Simulation summary

Formula; Method; Remark; Result; experiment
Ir(001) on Li2CO3(001) (zabuyelite structure); r²SCAN+rVV10 with HSE06 band edges; -; barrier height Φ_Bn 4.80 eV; -
diamond (100) covered by MgPd; r²SCAN with HSE06 band edges; this method failed its lab check; "barrier height Φ_Bn 4.37 eV; barrier height Φ_Bp 0.93 eV"; -
magnesium oxide (100) contacted by zirconium dodecaboride (110); r²SCAN+rVV10 with HSE06 band edges; this method failed a lab check: a barrier's change between two metals on one substrate; "barrier height Φ_Bn 2.00 eV; barrier height Φ_Bp 4.69 eV"; -
tricalcium tungstate (001) contacted by cobalt monogermanide (001); r²SCAN+rVV10 with HSE06 band edges; this method failed a lab check: a barrier's change between two metals on one substrate; "barrier height Φ_Bn 1.19 eV; barrier height Φ_Bp 3.43 eV"; -
aluminum antimonide (110) covered by antimony; r²SCAN with HSE06 band edges; "this method failed a lab check: a barrier's change between two contacts on one III–V crystal; this method failed a lab check: a barrier's change between two nitrides or other such compounds on Si or Ge"; "barrier height Φ_Bn 0.910 eV; barrier height Φ_Bp 0.661 eV"; -
Im-3m V(100) on Fm-3m CaO(100); r²SCAN+rVV10 with HSE06 band edges; this method failed a lab check: a barrier's change between two metals on one substrate; "barrier height Φ_Bn 0.977 eV; barrier height Φ_Bp 4.33 eV"; -
germanium (111) covered by zirconium carbide; r²SCAN with HSE06 band edges; this method failed its lab check; "barrier height Φ_Bn 0.42 eV; barrier height Φ_Bp 0.23 eV"; -
P213 CoSi(100) on Cmce Ba2PdF6(100); r²SCAN+rVV10 with HSE06 band edges; this method failed a lab check: a barrier's change between two metals on one substrate; "barrier height Φ_Bn 1.03 eV; barrier height Φ_Bp 2.99 eV"; -
AlGaN2 (0001) covered by tungsten diphosphide; r²SCAN with HSE06 band edges; this method failed its lab check; "barrier height Φ_Bn 1.58 eV; barrier height Φ_Bp 2.60 eV"; -
silicon (100) covered by rhodium silicide, with Pt segregated at the interface; r²SCAN with HSE06 band edges; this method failed its lab check; "barrier height Φ_Bn 0.73 eV; barrier height Φ_Bp 0.39 eV"; -
1L-MoSe2 supported on tantalum (110); r²SCAN+rVV10 with HSE06 band edges; this method failed a lab check: a barrier's change between two contacts, against spectra; "barrier height Φ_Bn 0.833 eV; barrier height Φ_Bp 0.972 eV"; -
Fm-3m Cu(111) on Fd-3m C(111); r²SCAN+rVV10 with HSE06 band edges; this method failed a lab check: a barrier's change between two metals on one substrate; "barrier height Φ_Bn 4.53 eV; barrier height Φ_Bp 0.776 eV"; Cu on C (diamond): Schottky barrier for holes = 1.5 eV (film, (100) face, 298 to 973 K, B-doped about 1e17 cm-3, I-V thermionic emission fit)
β-Ga2O3 (001) covered by Zr5Te4; r²SCAN with HSE06 band edges; this method failed its lab check; "barrier height Φ_Bn -0.11 eV; barrier height Φ_Bp 4.30 eV"; -
niobium dioxide (100) contacted by copper (110); r²SCAN+rVV10 with HSE06 band edges; this method failed a lab check: a barrier's change between two metals on one substrate; "barrier height Φ_Bn 0.580 eV; barrier height Φ_Bp 0.937 eV"; -
P63/mmc Sr(10-10) on P-3m1 CaMg2Bi2(10-11); r²SCAN+rVV10 with HSE06 band edges; this method failed a lab check: a barrier's change between two metals on one substrate; barrier height Φ_Bn 0.258 eV; -
diamond (111) covered by lutetium; r²SCAN with HSE06 band edges; this method failed its lab check; "barrier height Φ_Bn 3.98 eV; barrier height Φ_Bp 1.31 eV"; -